DFT results

Within r2SCAN, SnIn3Mg12 [P4/mmm] is found to have a permittivity at 633 nm (ε1) of -26 and a permittivity at 633 nm (ε2) of 22.
Within r²SCAN+rVV10, Pt3CoTe8 [C2/m] is found to have a permittivity at 633 nm (ε1) of 1.3 and a permittivity at 633 nm (ε2) of 27.
ZrTi4Zn [P4/mmm] was studied in r2SCAN, where its permittivity at 633 nm (ε1) equals -5.3 and its permittivity at 633 nm (ε2) equals 23.
Within r2SCAN, HfCuSi [I4/mmm] is found to have a permittivity at 633 nm (ε1) of 7.4 and a permittivity at 633 nm (ε2) of 18.